Calculated properties

Cs2IrF7 (C2/c)
functional: r²SCAN
avg. Bader vol. (Cs): 34.8 Å3
avg. Bader vol. (Ir): 10.5 Å3
avg. Bader vol. (F): 14.7 Å3

CeEr3S6 (P21/m), at 600 K
functional: r²SCAN
a-axis κ_ph within one 100 nm crystallite: 1.1 W/(m·K)
single-grain lattice thermal conductivity κ_l (b axis, 100 nm grain): 1.8 W/(m·K)
intragranular κ_lat along the c axis (grain size 100 nm): 1.3 W/(m·K)

hafnon (HfSiO4), vacancy–fluorine complex (VSi–FO)
functional: HSE06
remark: the host may rearrange around F_O–v_Si(0); F_O–v_Si can rearrange into a lower defect
(0/3-) level relative to the valence band maximum: 2.79 eV
(0/3-) level's depth below the conduction band minimum: 4.45 eV

a-Al0.4O0.6, aluminum-site iron (FeAl), arithmetic mean over sites
functional: HSE06
remark: this method failed its lab check; a learned potential made the glass
U_eff (q = 0): 2.90 eV
U_eff (q = -1): 2.37 eV

La4LuScO9 (Cm), oxygen-site chlorine (ClO) (site 1 of 9), site fraction 1/18
functional: HSE06
remark: doubtful: the result may have an error that comes from the set-up or the analysis
maximum atom-resolved spin moment: 0.093 μB

BeP2 (I41/amd)
functional: HSE06
computed band gap: 0.4 eV

Sr3Cu2Cd2As4 (P-3m1), neutral Cu vacancy, Cu-rich
functional: r²SCAN
defect formation energy: -0.1 eV

CuWO4 (221) (P-1), terminated by a half layer of O over a half layer of O and CuO
functional: r²SCAN
computed surface gap: 1.40 eV

Ru2Ge3 (Pbcn), electrons
functional: r2SCAN+SOC
remark: The undoped crystal's own electrons and holes change the coefficient by 10 μV/K or more up to 10¹⁹ per cm³ at 600 K and up to 10²⁰ at 900 K, and the second set's often at heavier doping and lower temperature too. Those values, of which some even have their sign reversed, hang on the gap, and on giving electrons and holes the same relaxation time. In the DFT code and without spin-orbit coupling, HSE06 gives these bands a gap of 0.87 eV
Seebeck coefficient α for a doping density of 1e+18/cm³ at 600 K: -73 μV/K
Seebeck coefficient α for a doping density of 1e+19/cm³ at 600 K: -495 μV/K
Seebeck coefficient α for a doping density of 1e+20/cm³ at 600 K: -314 μV/K
Seebeck coefficient α for a doping density of 1e+21/cm³ at 600 K: -134 μV/K

FeSn4 (I4/mmm)
functional: optPBE-vdW
E_f: 0.1 eV atom⁻¹

AgAuCl4 (C2/c), chlorine-site oxygen (OCl), Wyckoff position 8f (0.12, 0.02, 0.41)
functional: r2SCAN+rVV10 with HSE06 band edges
(1+/0) level relative to the valence band maximum: 0.40 eV
(1+/0) level's depth below the conduction band minimum: 1.38 eV
(0/1-) level relative to the valence band maximum: 1.57 eV
(0/1-) level's depth below the conduction band minimum: 0.20 eV

PtAl4B (I41/amd)
functional: r²SCAN
ε_2^inter(0.5 eV): 40
ε_2^inter(0.75 eV): 12
ε_2^inter(1 eV): 7.5
ε_2^inter(1.25 eV): 7.3
ε_2^inter(1.5 eV): 11
ε_2^inter(2 eV): 10